Calculated properties

## monoclinic N3RuSr (space group P2/m, #10)
r2SCAN results
elastic constant (C44): 7.5 GPa
elastic constant (C55): 70.0 GPa
elastic constant (C66): 36.3 GPa
elastic constant (C15): -6.9 GPa
elastic constant (C25): -16.3 GPa
elastic constant (C35): -15.2 GPa

## orthorhombic Mo13Ti3 (space group Amm2, #38)
r2SCAN results
elastic constant (C11): 430 GPa
elastic constant (C12): 146 GPa
elastic constant (C13): 144 GPa
elastic constant (C22): 368 GPa
elastic constant (C23): 199 GPa
elastic constant (C33): 374 GPa

## orthorhombic Ca6CuGa5 (space group Cmmm, #65)
r2SCAN results
elastic constant (C11): 84.8 GPa
elastic constant (C12): 4.7 GPa
elastic constant (C13): 38.4 GPa
elastic constant (C22): 86.8 GPa
elastic constant (C23): 34.8 GPa
elastic constant (C33): 53.8 GPa

## Y5Si4 (space group P21/c)
r2SCAN results
elastic constant (C11): 150 GPa
elastic constant (C12): 47.2 GPa
elastic constant (C13): 38.2 GPa
elastic constant (C22): 150 GPa
elastic constant (C23): 40.9 GPa
elastic constant (C33): 148 GPa

## monoclinic As2Cu2O4Te2Y (space group C2/m, #12)
r2SCAN results
elastic constant (C44): 32.5 GPa
elastic constant (C55): 32.4 GPa
elastic constant (C66): 22.3 GPa
elastic constant (C15): -14.0 GPa
elastic constant (C25): -18.9 GPa
elastic constant (C35): -15.5 GPa

## orthorhombic GaMg3Sn4 (space group Pmmm, #47)
r2SCAN results
elastic constant (C11): 69.6 GPa
elastic constant (C12): 42.6 GPa
elastic constant (C13): 40.4 GPa
elastic constant (C22): 60.9 GPa
elastic constant (C23): 52.2 GPa
elastic constant (C33): 59.8 GPa

## monoclinic Ga3Ge2Y2 (space group C2/m, #12)
r2SCAN results
elastic constant (C46): 0.0 GPa

## Na6CdBr6Cl2 (space group Fm-3m)
r2SCAN+rVV10 results
elastic constant (C11): 46.8 GPa
elastic constant (C12): 9.8 GPa
elastic constant (C44): 10.8 GPa

## tetragonal AlPS4 (space group P-42c, #112)
r2SCAN+rVV10 results
elastic constant (C11): 74.3 GPa
elastic constant (C12): 1.7 GPa
elastic constant (C13): 11.4 GPa
elastic constant (C33): 17.0 GPa
elastic constant (C44): 11.5 GPa
elastic constant (C66): 2.9 GPa

## hexagonal H3O3Tb (space group P63/m, #176)
r2SCAN results
elastic constant (C11): 121 GPa
elastic constant (C12): 48.9 GPa
elastic constant (C13): 64.0 GPa
elastic constant (C33): 185 GPa
elastic constant (C44): 29.3 GPa

## cubic InMnRh2 (space group Fm-3m, #225)
r2SCAN results
elastic constant (C11): 245 GPa
elastic constant (C12): 139 GPa
elastic constant (C44): 103 GPa

## monoclinic MnO8V3 (space group C2, #5)
r2SCAN+U results
elastic constant (C44): 12.3 GPa
elastic constant (C55): 15.0 GPa
elastic constant (C66): 7.7 GPa
elastic constant (C15): -0.7 GPa
elastic constant (C25): -0.8 GPa
elastic constant (C35): 0.8 GPa

## orthorhombic Mg5MnRh6 (space group Cmmm, #65)
r2SCAN results
elastic constant (C44): 87.3 GPa
elastic constant (C55): 87.0 GPa
elastic constant (C66): 55.1 GPa

## monoclinic Au2Cs3P2Rb (space group Pm, #6)
r2SCAN+rVV10 results
elastic constant (C44): 10.8 GPa
elastic constant (C55): 15.2 GPa
elastic constant (C66): 9.0 GPa
elastic constant (C15): -5.0 GPa
elastic constant (C25): 6.8 GPa
elastic constant (C35): 0.3 GPa

## rhombohedral Pd3Se4 (space group R-3m, #166)
r2SCAN+rVV10 results
elastic constant (C11): 135 GPa
elastic constant (C12): 66.6 GPa
elastic constant (C13): 45.0 GPa
elastic constant (C33): 69.6 GPa
elastic constant (C44): 23.6 GPa
elastic constant (C14): 10.4 GPa

## orthorhombic PdRhSn4Sr2 (space group Amm2, #38)
r2SCAN results
elastic constant (C11): 93.1 GPa
elastic constant (C12): 68.7 GPa
elastic constant (C13): 31.4 GPa
elastic constant (C22): 118 GPa
elastic constant (C23): 38.0 GPa
elastic constant (C33): 71.2 GPa